formula & space group & system & method & result \\
\hline
monoclinic ZrO2 & P21/c & Y on Zr's site next to Y on Zr's site & r²SCAN & relative energy of the most stable configuration found at 4.56 Å separation (q = -2, closest pair set to zero) -0.04 eV \\
diamond-cubic Ge & Fd-3m & In on Ge's site next to a vacancy of Ge & r²SCAN & relative energy of the most stable configuration found at 4.71 Å separation (q = -1, closest pair set to zero) 1.40 eV; relative energy of the most stable configuration found at 5.68 Å separation (q = -1, closest pair set to zero) 1.38 eV \\
zircon-type ZrSiO4 & - & N–La complex (N(O)–La(Zr)) & r²SCAN & relative energy of the most stable configuration found at 4.06 Å separation (q = -2, closest pair set to zero) -0.41 eV; relative energy of the most stable configuration found at 4.25 Å separation (q = -2, closest pair set to zero) -0.34 eV; relative energy of the most stable configuration found at 4.37 Å separation (q = -2, closest pair set to zero) -0.43 eV; relative energy of the most stable configuration found at 4.55 Å separation (q = -2, closest pair set to zero) -0.23 eV; relative energy of the most stable configuration found at 4.91 Å separation (q = -2, closest pair set to zero) -0.35 eV \\
zinc-blende AlAs & F-43m & O on As's site next to Te on As's site & r²SCAN & relative energy of the most stable configuration found at 5.68 Å separation (q = +2, closest pair set to zero) -0.02 eV \\
monoclinic HfO2 & P21/c & Al on Hf's site next to N on O's site & r²SCAN & relative energy of the most stable configuration found at 4.6 Å separation (q = -2, closest pair set to zero) -0.23 eV; relative energy of the most stable configuration found at 4.92 Å separation (q = -2, closest pair set to zero) -0.17 eV \\
rutile germania & - & As–As complex (As(Ge)–As(Ge)) & r²SCAN & relative energy of the most stable configuration found at 4.41 Å separation (q = +2, closest pair set to zero) -0.11 eV \\